crystal & space group & method & remark & intrinsic conductivity per unit relaxation time (σ/τ) along the best-conducting principal axis at T = 300 K [×10¹⁸ per Ω m s] & intrinsic conductivity per unit relaxation time (σ/τ) along the best-conducting principal axis at T = 600 K [×10¹⁸ per Ω m s] & intrinsic conductivity per unit relaxation time (σ/τ) along the best-conducting principal axis at T = 900 K [×10¹⁸ per Ω m s] & electrical conductivity divided by relaxation time (undoped, second-best conducting axis, 300 K) [×10¹⁸ per Ω m s] & electrical conductivity divided by relaxation time (undoped, second-best conducting axis, 600 K) [×10¹⁸ per Ω m s] & electrical conductivity divided by relaxation time (undoped, second-best conducting axis, 900 K) [×10¹⁸ per Ω m s] \\
\hline
CuBSe2 & C2/m & r2SCAN with spin–orbit coupling & The undoped crystal's own electrons and holes change the coefficient by 10 μV/K or more up to 10²¹ per cm³ at 300 K, up to 10²¹ at 600 K and up to 10²¹ at 900 K, and the second set's often at heavier doping and lower temperature too. Those values hang on the overlap, and on giving electrons and holes the same relaxation time. r2SCAN can close a real gap & 290 & 300 & 320 & 55 & 58 & 61 \\